Computed values

optB88-vdW run on Ti2Ru3Ni2Al3 (P4mm, #99) finished: density of states within about 0.4 eV of the Fermi level = 0.433 states/eV per atom
TM run on Ca3Ag2Sn2P4 (P-3m1, #164) finished: density of states within about 0.4 eV of the Fermi level = 0.147 states/eV per atom
LDA run on Y2ZnAl (Fm-3m), neutral Al vacancy, 32-atom cell finished: density of states within about 0.4 eV of the Fermi level = 0.801 states/eV per atom
HSE run on Ba2Au3Cu (Fmmm, #69), neutral v_Cu, 36-atom cell finished: density of states within about 0.4 eV of the Fermi level = 0.319 states/eV per atom
HSE run on PtPd3P (C2/m, #12) finished: density of states within about 0.4 eV of the Fermi level = 0.304 states/eV per atom
SOGGA run on Hf2ZrSnSe4S4 (C2/m, #12) finished: density of states within about 0.4 eV of the Fermi level = 0.197 states/eV per atom
HSEsol run on AgInSbS4 (Imma, #74), Br_S (next to 1 Ag, 1 In and 2 Sb), 1 in 16 (remark: doubtful: the cells may differ in a second way, such as a distortion that only some of them made, so their differences needn't come from the stated change) finished: density of states within about 0.4 eV of the Fermi level = 0.174 states/eV per atom
optB88-vdW run on HfTiSi (P31m, #157), neutral v_Hf, 27-atom cell finished: density of states within about 0.4 eV of the Fermi level = 0.803 states/eV per atom
rSCAN run on Ti2AlO (P63/mmc, #194) finished: density of states within about 0.4 eV of the Fermi level = 0.582 states/eV per atom
HISS run on ordered Ba0.5Sr0.5Mg2Ag3 (P6/mmm, #191), +3% biaxial strain in the (10-10) plane finished: density of states within about 0.4 eV of the Fermi level = 0.392 states/eV per atom
r²SCAN run on AgAu5In2 (I4/mmm) finished: density of states within about 0.4 eV of the Fermi level = 0.290 states/eV per atom, highest zone-centre vibration of the computed cell = 145.1 cm⁻¹
GGA-PBEsol run on Ni4AlGe3 (Im-3m, #229) finished: density of states within about 0.4 eV of the Fermi level = 0.419 states/eV per atom, shear modulus (Hill average) = 31.89 GPa, Young's modulus (Hill average) = 89.66 GPa, highest zone-centre vibration of the computed cell = 290.4 cm⁻¹, energy of mixing from NiAl and NiGe in the Pm-3m structure = 2.412 meV/atom, Poisson's ratio (Hill average) = 0.406
optB86b-vdW run on Mo2CrRuN4 (P-3m1, #164), P-3m1 order with 9% unlike pairs finished: density of states within about 0.4 eV of the Fermi level = 0.710 states/eV per atom
HSE run on Ir2CoNi (I-4m2, #119) finished: density of states within about 0.4 eV of the Fermi level = 0.735 states/eV per atom
r2SCAN+rVV10 run on CaIrO3 (P6322, #182), Cr_Ir, 1 in 6 finished: density of states within about 0.4 eV of the Fermi level = 0.322 states/eV per atom, spin polarisation near the Fermi level = -50.90 %, net spin moment of the cell = 0.976 μB, largest spin moment on one atom = 1.854 μB
HSEsol run on Sc6Ru5Sn (Immm) finished: density of states within about 0.4 eV of the Fermi level = 0.301 states/eV per atom
GGA-PBEsol run on ordered W0.5Mo2.5Al (P-4m2, #115), Ti_W, 1 in 4 finished: density of states within about 0.4 eV of the Fermi level = 0.423 states/eV per atom
r2SCAN-L run on LaRhAl11 (P-1, #2), neutral Rh_i, 26-atom cell finished: density of states within about 0.4 eV of the Fermi level = 0.386 states/eV per atom
HSEsol run on ZrTiPd14 (P4/mmm), neutral Pd vacancy (site 4 of 5), 32-atom cell finished: density of states within about 0.4 eV of the Fermi level = 0.534 states/eV per atom
SG4 run on rutile-type RuO2 finished: density of states within about 0.4 eV of the Fermi level = 0.686 states/eV per atom
MS2 run on Nb3CrAl2C2 (P3m1) finished: density of states within about 0.4 eV of the Fermi level = 0.433 states/eV per atom
HISS run on Y2InSc3O6 (C2/m, #12) finished: density of states within about 0.4 eV of the Fermi level = 0.252 states/eV per atom, energy of mixing from YScO2 and InScO2 in the R-3m structure = 20.08 meV/atom
HSEsol run on RhCoNi4Al6 (Pmm2), neutral Co-on-Al antisite (next to 6 Al, 2 Co, 4 Ni and 2 Rh), 24-atom cell finished: density of states within about 0.4 eV of the Fermi level = 0.238 states/eV per atom, spin polarisation near the Fermi level = 6.87 %, largest spin moment on one atom = 2.194 μB
optB86b-vdW run on CaUSi4 (I-4m2, #119), 1 + 1 superlattice finished: density of states within about 0.4 eV of the Fermi level = 1.157 states/eV per atom, spin polarisation near the Fermi level = 36.40 %, largest spin moment on one atom = 1.734 μB
r2SCAN+SOC run on Y4Ir4Ga (C2/m), neutral Ir vacancy (10-fold site), 27-atom cell finished: density of states within about 0.4 eV of the Fermi level = 0.572 states/eV per atom
GGA-PBEsol run on LaYRh2Ge4 (C2/m, #12) finished: density of states within about 0.4 eV of the Fermi level = 0.434 states/eV per atom
GGA-PBEsol run on ordered Sn0.5Si0.5C2 (P1, #1) (remark: doubtful: the cells may differ in a second way, such as a distortion that only some of them made, so their differences needn't come from the stated change) finished: density of states within about 0.4 eV of the Fermi level = 0.158 states/eV per atom
r2SCAN+rVV10 run on RhCo3Ni2Al6 (Fmmm, #69), Pd_Ni, 1 in 4 (remark: doubtful) finished: density of states within about 0.4 eV of the Fermi level = 0.272 states/eV per atom, spin polarisation near the Fermi level = 24.54 %, net spin moment of the cell = 5.042 μB, largest spin moment on one atom = 1.174 μB
LDA+SOC run on ScIr3B2 (P6/mmm), Mg substituting for Sc, 25% Mg (remark: doubtful: the cells may differ in a second way, such as a distortion that only some of them made, so their differences needn't come from the stated change) finished: density of states within about 0.4 eV of the Fermi level = 0.351 states/eV per atom
HISS run on Mo3PtS7Te (P3m1, #156) finished: density of states within about 0.4 eV of the Fermi level = 0.155 states/eV per atom
SOGGA run on Fe2GaC (P-6m2, #187) finished: density of states within about 0.4 eV of the Fermi level = 0.679 states/eV per atom, largest spin moment on one atom = 1.276 μB
LDA run on Zr2PtIrSi2 (Pmn21, #31) finished: density of states within about 0.4 eV of the Fermi level = 0.482 states/eV per atom